Computed values

r²SCAN run on Ca2Pd4InSn (space group P-3m1, trigonal) finished: unit cell volume (Z = 1) = 165.4 Å³